magnesium silicon nitride in P-6m2; r2SCAN+D3(BJ); volume of the unit cell 38.47 Å³; number of formula units Z 1
Sn5Bi3 in R3m; LDA; volume of the unit cell (hexagonal axes, Z = 3) 708.1 Å³
TiNbCN in R3m; PET-OMAD-S (machine-learned potential); volume of the unit cell (hexagonal axes, 12 atoms) 122.5 Å³
NbMoAl6 in C2/m; r2SCAN; volume of the unit cell 245.7 Å³; number of formula units Z 2
Ba3PbO5 in P-43m; r2SCAN; volume of the unit cell (Z = 1) 192.1 Å³
fluorite-type purple plague; PBE; volume of the unit cell 222.2 Å³; number of atoms in the cell 12
YSc2Ga2N5 in R3m; PBEsol; volume of the unit cell (hexagonal axes) 332.3 Å³; number of formula units Z 3
La2MgO4 in Cmce; r2SCAN; volume of the unit cell 384.7 Å³; number of atoms in the cell 28